* Cu2MgO4 (I41/amd): DFT (r2SCAN) number of 3d electrons per copper atom in filled states 9.0, VBM-referenced center of mass of the occupied Cu 3d partial DOS -2.94 eV, number of 2p electrons per oxygen atom in filled states 5.1, VBM-referenced center of mass of the occupied O 2p partial DOS -3.02 eV
* CrMn4Co10Si5 (R-3m): DFT (r2SCAN) number of 3p electrons per silicon atom in filled states 3.2, mean energy of the filled silicon 3p states measured from the Fermi level -4.76 eV
* Nb2AuN (Cmcm): DFT (r2SCAN) number of 4d electrons per niobium atom in filled states 3.9, mean energy of the filled niobium 4d states measured from the Fermi level -3.10 eV, number of 5d electrons per gold atom in filled states 9.5, mean energy of the filled gold 5d states measured from the Fermi level -5.16 eV, number of 2p electrons per nitrogen atom in filled states 4.0, mean energy of the filled nitrogen 2p states measured from the Fermi level -6.38 eV
* VAlGe (P4/nmm): DFT (r2SCAN) number of 3d electrons per vanadium atom in filled states 4.1, mean energy of the filled vanadium 3d states measured from the Fermi level -2.29 eV, number of 3p electrons per aluminum atom in filled states 2.0, mean energy of the filled aluminum 3p states measured from the Fermi level -5.06 eV, number of 4s electrons per germanium atom in filled states 1.3, mean energy of the filled germanium 4s states measured from the Fermi level -9.78 eV